Formula & Space group & Theory & Result \\
\hline
Ti3MoPd2 & P-3m1, trigonal & MACE-MPA-0 (machine-learned potential) & unit cell volume (12 atoms) 188.8 Å³ \\
A15 Ti3Ir & - & r2SCAN+D4 & unit cell volume (8 atoms) 124.4 Å³ \\
SrSnTeO6 & P312 & vdW-DF2 & unit cell volume 141.1 Å³; number of formula units Z 1 \\
CsRbLi2Te2 & P4mm & vdW-DF & unit cell volume (6 atoms) 218.2 Å³ \\
RuPd2Pt3Si3 & Amm2, orthorhombic & PET-OMat-S (machine-learned potential) & unit cell volume (Z = 2) 264.3 Å³ \\
PrB6 & Pm-3m, cubic & r2SCAN meta-GGA & unit cell volume 70.98 Å³; number of atoms in the cell 7 \\
Pb2PdGe2O7 & C2/c, monoclinic & r2SCAN meta-GGA & unit cell volume 747.4 Å³; number of atoms in the cell 48 \\
Hf3PO & Cmcm, orthorhombic & optPBE-vdW & unit cell volume (20 atoms) 313.2 Å³ \\
AuCd2InS4 & I-42m, tetragonal & HSE06 hybrid DFT & unit cell volume (Z = 2) 397.9 Å³ \\
AuCuO & Cmme, orthorhombic & DFT (PBEsol) & unit cell volume (12 atoms) 177.7 Å³ \\
Sr3ZrTi2O9 & P4/mmm, tetragonal & DFT (PBE) & unit cell volume (Z = 1) 196.0 Å³; volume per atom 13.07 Å³ \\
Mn2NiRh5 & Pbam, orthorhombic & r2SCAN meta-GGA & unit cell volume 213.1 Å³; number of formula units Z 2 \\